Calculations on W2MoO9 [Cmmm] (+2.25% shear deformation between [001] and [010]) with DFT-PBEsol (remark: doubtful: the gap is so narrow that the bands may be inverted) yield an electron effective mass of 0.22 electron masses. Calculations on diindium trioxide [Fdd2] with PBE+D4 yield an electron effective mass of 0.15 electron masses. As measured, In2O3 (Ia-3) has an electron mass of 0.3 m_e (crystalline). With PBE+D3, we obtain for Mg3ZnSe4 [Cm] an electron effective mass of 0.17 electron masses. With DFT (r2SCAN), we obtain for Ge2SiSe4 [Pc] an electron effective mass of 0.86 electron masses. Calculations on antifluorite dilithium selenide (at 6 GPa) with DFT-PBEsol yield an electron effective mass of 0.35 electron masses. Calculations on Cu2SiO3 [Cmc2_1] with PBE+U yield an electron effective mass of 0.62 electron masses. With DFT-PBEsol, we obtain for NaTlO2 [R-3m] (at 3 GPa) an electron effective mass of 0.23 electron masses. With DFT (LDA), we obtain for iron diarsenide [Pnnm] (-3% [100] uniaxial strain) (remark: doubtful: the gap is so narrow that the bands may be inverted) an electron effective mass of 1.82 electron masses. Calculations on GeSi3 [R3m] with DFT-PBEsol yield an electron effective mass of 0.27 electron masses. Calculations on HgZnS2 [Pmc2_1] with r2SCAN+rVV10 yield an electron effective mass of 0.13 electron masses. Calculations on rock-salt lead monoselenide (+3% [001] uniaxial strain) with SCAN yield an electron effective mass of 0.15 electron masses. In experiments on unstrained PbSe (NaCl type, Fm-3m), the electron mass is 0.3 m_e (300 K, density-of-states). With LDA+SOC, we obtain for GaAlP2 [P-4m2] (biaxial ε_∥ = -1%, (001) plane) an electron effective mass of 0.42 electron masses.